First-principles data

With DFT-PBEsol, we obtain for B2 YZn a linear CTE α_avg (300 K) of 12.11 ppm/°C, a Gruneisen gamma at 300 K of 1.257, a Cp at 300 K of 50.62 J/(mol K) and a S at 298.15 K of 83.98 J/(mol K).

With PBEsol+DMFT, we obtain for RuMoV₂N₂ [C2] an electronic specific-heat coefficient γ of 6.888 mJ/(mol K²).

With DFT-r2SCAN, we obtain for NbFeSi [Pnma] a convex hull distance ΔE_hull of 0.0 meV atom⁻¹, a cohesion energy of 5.82 eV atom⁻¹, a total DOS at the Fermi energy of 0.59 per eV per atom, a Sommerfeld parameter γ from the bare DOS at EF of 4.17 mJ/(mol K²) and a crystal density of 7.06 g/cc.

With PBEsol+DMFT, we obtain for VNiSb₂ [P6₃/mmc] an electronic specific-heat coefficient γ of 13.220 mJ/(mol K²).

Calculations on GaRhV [P6₃/mmc] with DFT-r2SCAN yield a convex hull distance ΔE_hull of 4 meV atom⁻¹, a cohesion energy of 4.87 eV atom⁻¹, a total DOS at the Fermi energy of 0.58 per eV per atom, a Sommerfeld parameter γ from the bare DOS at EF of 4.08 mJ/(mol K²) and a crystal density of 8.97 g/cc.

Calculations on BaKB₅O₉ [P2₁/c] with DFT-r2SCAN yield an entropy of lattice vibrations at 50 K of 21 J/(mol K), an entropy of lattice vibrations at 100 K of 67 J/(mol K), an entropy of lattice vibrations at 200 K of 157 J/(mol K), an entropy of lattice vibrations at 298 K of 235 J/(mol K), an entropy of lattice vibrations at 600 K of 427 J/(mol K) and an entropy of lattice vibrations at 1000 K of 605 J/(mol K).

With r²SCAN+U, we obtain for MoCaO₃ [P2₁/c] an entropy of lattice vibrations at 50 K of 3.5 J/(mol K), an entropy of lattice vibrations at 100 K of 19.5 J/(mol K), an entropy of lattice vibrations at 200 K of 60.5 J/(mol K), an entropy of lattice vibrations at 298 K of 96.0 J/(mol K), an entropy of lattice vibrations at 600 K of 172.0 J/(mol K) and an entropy of lattice vibrations at 1000 K of 233.5 J/(mol K). In the lab, MoCaO3 (Pnma) shows a standard entropy of 103.3 J/(mol K).

Calculations on ordered Na₂Se₀.₇₅S₀.₂₅ [Pm3̄m] with DFT-PBEsol yield a mean electronic dielectric constant ε∞ of 3.868, a linear CTE α_avg (300 K) of 25.37 ppm/°C, a Gruneisen gamma at 300 K of 1.293, a Cp at 300 K of 73.62 J/(mol K), a S at 298.15 K of 106.86 J/(mol K) and a n∞ (orientational average) of 1.967.

Calculations on Pt₃V [P6₃/mmc] with PBEsol+DMFT yield an electronic specific-heat coefficient γ of 23.040 mJ/(mol K²).

Calculations on Zn₂Cu₅Mg [Immm] with DFT-r2SCAN yield a convex hull distance ΔE_hull of 90 meV atom⁻¹, a cohesion energy of 3.04 eV atom⁻¹, a total DOS at the Fermi energy of 0.29 per eV per atom, a Sommerfeld parameter γ from the bare DOS at EF of 5.52 mJ/(mol K²) and a crystal density of 7.56 g/cc.

Calculations on MoVSeTe3 [P3m1] with PBEsol+DMFT yield an electronic specific-heat coefficient γ of 25.248 mJ/(mol K²).

Calculations on TiSr₂BaO₅ [Immm] with DFT-r2SCAN yield an isochoric heat capacity CV at T = 50 K of 38.7 J/(mol K), an isochoric heat capacity CV at T = 100 K of 94.5 J/(mol K), an isochoric heat capacity CV at T = 200 K of 160.2 J/(mol K), an isochoric heat capacity CV at T = 298 K of 189.0 J/(mol K), an isochoric heat capacity CV at T = 600 K of 214.2 J/(mol K) and an isochoric heat capacity CV at T = 1000 K of 220.5 J/(mol K).

Calculations on CrMn₃Na₄S₈ [C2/m] with DFT-r2SCAN yield a convex hull distance ΔE_hull of 22 meV atom⁻¹, a cohesion energy of 3.72 eV atom⁻¹, a total DOS at the Fermi energy of 0.18 per eV per atom, a Sommerfeld parameter γ from the bare DOS at EF of 6.7 mJ/(mol K²) and a crystal density of 3.22 g/cc.

Calculations on In₃Tm₂ [Fdd2] (temperature: melting, phases: both) with ab initio molecular dynamics (r²SCAN, at a learned potential's melting point) yield an enthalpy of fusion from ab initio molecular dynamics of 71.0 kJ/mol, a relative volume change upon fusion of 5.3 %, a mass density of the liquid phase from first-principles molecular dynamics at the computed melting point of 8.09 g/cc, an average atomic diffusion coefficient in the melt at the calculated melting point (AIMD) of 0.5 10⁻⁵ cm²/s, an electronic DOS at EF of the melt from ab initio molecular dynamics at the calculated melting temperature of 0.65 per eV and atom and an AIMD crystal volume at the calculated melting temperature of 26.60 Å³ per atom.

With DFT-r2SCAN, we obtain for Pt₂PdB [Cmcm] a convex hull distance ΔE_hull of 6 meV atom⁻¹, a cohesion energy of 5.66 eV atom⁻¹, a total DOS at the Fermi energy of 0.42 per eV per atom, a Sommerfeld parameter γ from the bare DOS at EF of 3.96 mJ/(mol K²), a crystal density of 15.76 g/cc and a ΔEf with SOC of -0.225 eV atom⁻¹.

Calculations on CuLaSrN₂ [I4mm] with PET-MAD, harmonic, at constant volume, on a structure that the potential relaxed and DFT didn't yield a lattice specific heat Cv at 298 K (harmonic phonons, ML potential) of 109.0 J/(mol K).

With DFT-r2SCAN, we obtain for NiTaB [Pnma] a convex hull distance ΔE_hull of 0.0 meV atom⁻¹, a cohesion energy of 6.94 eV atom⁻¹, a total DOS at the Fermi energy of 0.08 per eV per atom, a Sommerfeld parameter γ from the bare DOS at EF of 0.54 mJ/(mol K²), a crystal density of 12.79 g/cc and a ΔEf with SOC of -0.670 eV atom⁻¹.

Calculations on Nb [Cccm] with DFT-r2SCAN yield a convex hull distance ΔE_hull of 146 meV atom⁻¹, a cohesion energy of 6.29 eV atom⁻¹, a total DOS at the Fermi energy of 0.97 per eV per atom, a Sommerfeld parameter γ from the bare DOS at EF of 2.29 mJ/(mol K²) and a crystal density of 8.34 g/cc. Experiment gives Nb (Im-3m) a cohesive energy of 7.47 eV per atom (sublimation energy) and a density of 8.5 g/cm³ (298 K). Experiment gives Nb (bcc, Im-3m) a Sommerfeld coefficient of 7.66 mJ/(mol K²).

Calculations on In₂Cu₄MgSc [P4/mmm] with DFT-r2SCAN yield a convex hull distance ΔE_hull of 61 meV atom⁻¹, a cohesion energy of 3.47 eV atom⁻¹, a total DOS at the Fermi energy of 0.28 per eV per atom, a Sommerfeld parameter γ from the bare DOS at EF of 5.28 mJ/(mol K²) and a crystal density of 7.21 g/cc.

Calculations on L12 GaNi₃ with PBEsol+DMFT at 600 K with a fixed double counting, paramagnetic yield an Eg (DMFT, paramagnetic) of 0.0 eV, a DMFT quasiparticle mass enhancement m*/mb of 1.68, a γ_DMFT per f.u. of 22.6 mJ/(mol K²), a max. local √⟨m_z²⟩ (DMFT) of 1.01 Bohr magnetons and a largest PM-state long-lived site magnetic moment along one axis calculated with DMFT of 0.16 Bohr magnetons. As measured, it has a band gap of 0 eV (Cu3Au type, a metal, no gap) and a Sommerfeld coefficient of 24 mJ/(mol K²) (Cu3Au type).

Calculations on Zr5NiAs3 [P63/mcm] with DFT-r2SCAN yield a convex hull distance ΔE_hull of 82 meV atom⁻¹, a cohesion energy of 5.64 eV atom⁻¹, a total DOS at the Fermi energy of 0.67 per eV per atom, a Sommerfeld parameter γ from the bare DOS at EF of 14.22 mJ/(mol K²) and a crystal density of 7.53 g/cc.

With r²SCAN+rVV10, we obtain for Ba2CuP2 [C2/m] a convex hull distance ΔE_hull of 27 meV atom⁻¹, a cohesion energy of 4.14 eV atom⁻¹, a total DOS at the Fermi energy of 0.02 per eV per atom, a Sommerfeld parameter γ from the bare DOS at EF of 0.30 mJ/(mol K²) and a crystal density of 5.18 g/cc.

Calculations on Sr-122 (SrFe2As2) [I4/mmm] with DFT-r2SCAN yield an isochoric heat capacity CV at T = 50 K of 40.5 J/(mol K), an isochoric heat capacity CV at T = 100 K of 82.0 J/(mol K), an isochoric heat capacity CV at T = 200 K of 110.5 J/(mol K), an isochoric heat capacity CV at T = 298 K of 118.0 J/(mol K), an isochoric heat capacity CV at T = 600 K of 123.0 J/(mol K) and an isochoric heat capacity CV at T = 1000 K of 124.0 J/(mol K).

With PBEsol+DMFT at 600 K with a fixed double counting, we obtain for TiV5Ga2 [R3m] (double counting: fixed, bands: pbesol, kelvin: 600) a percentage of magnetic-ion-derived states at the poorer edge of the DMFT gap Eg, reported as 0 if Eg is zero or set by a wide band of 0.00 % and an electronic heat capacity coefficient by DMFT of 19.2 mJ/(mol K²).